Simulation summary

Fr2GeO3 [Cmce], temperature: 300 by DFT-r2SCAN → lattice thermal conductivity κ$_L$ in the c direction at 300 K from the phonon BTE with the r2SCAN functional 0.43 W m⁻¹ K⁻¹
Fe$_6$Co [R$\bar{3}$m] by rVV10 → bulk elastic modulus 185 GPa
MnGaAlSe4 [I-4], at 600 K by r2SCAN+rVV10 → intragranular κ$_{lat}$ along the a axis (grain size 100 nm) 1.7 W m⁻¹ K⁻¹, κ$_L$ ∥ b (within one 100 nm grain) 1.7 W m⁻¹ K⁻¹, c-axis κ$_{ph}$ within one 100 nm crystallite 2.4 W m⁻¹ K⁻¹
Li7MnN4 [P42/nmc] by DFT-r2SCAN → 3d orbital population per Mn atom (occupied states) 5.1, normalized first moment of the occupied Mn 3d projected density of states about the VBM -4.03 eV, 2p orbital population per N atom (occupied states) 4.6, normalized first moment of the occupied N 2p projected density of states about the VBM -3.22 eV